Crystal  Symmetry  Case  Functional  Remark  Result
tetragonal OsPd8  I4/mmm, tetragonal  -  PBEsol+SOC  -  D(E) averaged from about 0.2 eV below to about 0.2 eV above E_F 1.621 states/eV per atom; largest atomic spin magnetic moment 0.092 μB; largest magnitude of the atomic orbital moment μ_L 0.014 μB
monoclinic ordered CoSi0.5Ge0.5  P2_1, monoclinic  lattice fixed to that of Ru2SiGe  r²SCAN  -  D(E) averaged from about 0.2 eV below to about 0.2 eV above E_F 0.554 states/eV per atom; G_H 43.90 GPa; Young's modulus E in the Hill approximation 89.40 GPa; isotropic Poisson ratio (VRH) 0.018; longitudinal wave speed c_L in a polycrystal 3.671 km/s; speed of sound (shear waves, polycrystal) 2.571 km/s
LiRh2Ga  Fm-3m  -  HSE  -  D(E) averaged from about 0.2 eV below to about 0.2 eV above E_F 0.376 states/eV per atom; mean Fermi speed 9.138 10⁵ m/s
tetragonal Rh3Pd  I4/mmm, tetragonal  -  TASK  -  D(E) averaged from about 0.2 eV below to about 0.2 eV above E_F 1.463 states/eV per atom; mean Fermi speed 3.645 10⁵ m/s
hexagonal RhSn  P6_3/mmc, hexagonal  -  HSE  -  D(E) averaged from about 0.2 eV below to about 0.2 eV above E_F 0.295 states/eV per atom
Pd3S2  R32  -  r2SCAN-L  -  D(E) averaged from about 0.2 eV below to about 0.2 eV above E_F 0.395 states/eV per atom
orthorhombic Mo2IrNi  Pmm2, orthorhombic  -  r2SCAN+SOC  -  D(E) averaged from about 0.2 eV below to about 0.2 eV above E_F 0.727 states/eV per atom; mean Fermi speed 3.995 10⁵ m/s
FePd2Ni5  I4/mmm  at 1.5 GPa  GGA-PBEsol  -  D(E) averaged from about 0.2 eV below to about 0.2 eV above E_F 0.925 states/eV per atom; DOS spin polarization near E_F -56.83 %; largest atomic spin magnetic moment 2.813 μB; magneto-crystalline anisotropy energy per atom (positive values indicate an easy axis) -0.040 meV/atom; magnetocrystalline anisotropy constant K (K > 0 for an easy axis) -0.549 MJ/m³; orbital magnetic moment μ_L of the most magnetic species 0.050 μB
tetragonal HfPd2Au(110)  P4/mmm, tetragonal  t_film = 12.1 Å  HSE  -  D(E) averaged from about 0.2 eV below to about 0.2 eV above E_F 0.328 states/eV per atom
tetragonal InAl5(110)  P4/mmm, tetragonal  t_film = 8.3 Å  DFT-LDA  doubtful  D(E) averaged from about 0.2 eV below to about 0.2 eV above E_F 0.409 states/eV per atom
monoclinic Cu3AuZn  C2/c, monoclinic  -  GGA-PBEsol  -  D(E) averaged from about 0.2 eV below to about 0.2 eV above E_F 0.299 states/eV per atom
cubic HfFeMg4  F-43m, cubic  -  PBEsol+SOC  not the ground state  D(E) averaged from about 0.2 eV below to about 0.2 eV above E_F 0.675 states/eV per atom; largest atomic spin magnetic moment 2.568 μB; largest magnitude of the atomic orbital moment μ_L 0.137 μB
Ti2Mo2GeSi  P4mm  on the lattice of Ti2V2GeSi  GGA-PBEsol  -  D(E) averaged from about 0.2 eV below to about 0.2 eV above E_F 0.607 states/eV per atom; intraband plasma frequency ω_p (isotropic average) 4.891 eV; intraband plasma frequency ω_p (E ∥ ab) 5.543 eV; Drude plasma frequency for light polarized along c 3.211 eV; ρ × λ (directional average) 10.50 10⁻¹⁶ Ω m²; basal-plane ρλ 8.601 10⁻¹⁶ Ω m²
tetragonal Ru4CuAl5  P4/mmm, tetragonal  uniaxial strain ε = -1.5% along [100]  TASK  -  D(E) averaged from about 0.2 eV below to about 0.2 eV above E_F 0.541 states/eV per atom
rhombohedral Zr2Mo2C3  R-3m, rhombohedral  -  r²SCAN  -  D(E) averaged from about 0.2 eV below to about 0.2 eV above E_F 0.363 states/eV per atom
orthorhombic MgAgTe2  Amm2, orthorhombic  -  DFT-LDA  -  D(E) averaged from about 0.2 eV below to about 0.2 eV above E_F 0.391 states/eV per atom; mean Fermi speed 4.955 10⁵ m/s; intraband plasma frequency ω_p (isotropic average) 3.502 eV; ρ × λ (directional average) 25.28 10⁻¹⁶ Ω m²